DFT results

Q: What does HSE06 give for MgSnBi2 (I-42d) (at 1.5 GPa)?
A: The theoretical band gap is 0.00 eV.

Q: What does r²SCAN+rVV10 give for BiGaO₂(CO₃) (P2₁/c)?
A: The theoretical band gap is 4.09 eV.

Q: What does r2SCAN give for EuBiO₂I (P2₁/m)?
A: The theoretical band gap is 0.25 eV.

Q: What does HSE06 give for PuPd₂PH (Cmcm)?
A: The theoretical band gap is 0.00 eV.